r²SCAN with spin-orbit coupling predicts that AgBi2 (space group R3m) has a mean spin splitting at the Fermi level in r2SCAN of 160 meV.